Calculations on tetragonal CaLu2Ru [P4/mmm] with DFT-r2SCAN yield a unit-cell volume of 105.9 Å³ and a number of formula units Z of 1.